[HSEsol] IrPTe [Pbca, #61]: calculated band gap = 1.6 eV
[r2SCAN+rVV10] RuPd2NiSi4 [Pm], -0.5% uniaxial strain along [010]: calculated band gap = 0.0 eV